DFT results

compound	symmetry	method	result
Ruddlesden–Popper Ba3Zr2O7	-	r2SCAN meta-GGA	m_e* in the ab plane 0.38 m₀
Rb3K2InI6	C2/m, #12	r2SCAN+rVV10	electron mass parallel to the b-axis 0.31 m₀; electron mass 3° off the c-axis 0.84 m₀; m_n* at 3° to the bc-plane normal 15 m₀